Computed values

r²SCAN predicts that SrBiO(BO3) (P21/c) has a static k value of 16.
r2SCAN and HSE06 predicts that spinel MnCr2S4 (Fd-3m) has a static k value of 10.
r²SCAN predicts that Ba2PtF6 (Cmce) has a static k value of 7.
r2SCAN and r2SCAN+rVV10 gives the sodium gallium bromide NaGaBr4 (Pnma) a static k value of 7.